Computed values

[TASK] ordered Mg₀.₅Zn₀.₅Te₀.₅S₀.₅ in P3m1: calculated difference between the minimum direct gap and the fundamental gap with the TASK functional = 0.19 eV
[TASK] AsCdInMgSe₂ in P6₃mc: calculated difference between the minimum direct gap and the fundamental gap with the TASK functional = 0.00 eV